DFT results

fluorite-type magnesium fluoride [Fm-3m, #225] by r2SCAN -> unit cell volume 117.9 Å³, number of formula units Z 4
O1 Ti2 Zr1 [Cmmm, #65] by LDA -> unit cell volume (8 atoms) 112.4 Å³, volume per atom 14.05 Å³
Cr1 O6 Pa1 Ra2 [Fm-3m, #225] by r²SCAN+U -> unit cell volume 604.8 Å³, number of atoms in the cell 40
Be2 Mg1 P2 [P-3m1, #164] by r2SCAN -> unit cell volume 71.25 Å³, number of formula units Z 1
orthorhombic germanium monoselenide by LDA -> unit cell volume (Z = 4) 173.2 Å³
In2GaAlO6 [Cm] by r2SCAN -> unit cell volume 232.5 Å³, number of formula units Z 2, volume per atom 11.62 Å³
hcp ruthenium metal [P6₃/mmc, #194] by EAM (force field) -> unit cell volume 27.16 Å³, number of atoms in the cell 2
Y4Mg6Si3Ge [P1] by r2SCAN -> unit cell volume 310.9 Å³, number of formula units Z 1, volume per atom 22.21 Å³